Computed values

pyrite iron disulfide / PBE+D3 / total magnetic moment per formula unit 0.00 μB
CuGeHf₄ (I422, No. 97) / r2SCAN / total magnetic moment per formula unit 0.61 μB
NbRu3B (Pm-3m) / r2SCAN / total magnetic moment per formula unit 0.00 μB
Ni2PdPt (Pmmm) / r2SCAN / total magnetic moment per formula unit 2.50 μB
Ba₂NbO₆Tl (C2/m, No. 12) / r2SCAN / total magnetic moment per formula unit 0.00 μB
Mo₁₀Nb₄P₇S₁₄ (P-6, No. 174) / r2SCAN+rVV10 / total magnetic moment per formula unit 0.00 μB
V3Re3OsSi (R-3m) / PBEsol / total magnetic moment per formula unit 0.00 μB
Cu2Pt2Ru3IrO16 (Imm2) / r2SCAN (remark: the magnetic order is undecided) / total magnetic moment per formula unit 1.21 μB
LuRu₅ (P6/mmm, No. 191) / r2SCAN (remark: another spin order may be lower) / total magnetic moment per formula unit 4.77 μB
Br₆Cu₂KPb (P1, No. 1) / r2SCAN+rVV10 / total magnetic moment per formula unit 1.0 μB
Be₂Br₂I₄Zn (Ibam, No. 72) / r2SCAN+rVV10 / total magnetic moment per formula unit 0.00 μB
AlNi₈ (I4/mmm, No. 139) / PBEsol / total magnetic moment per formula unit 2.82 μB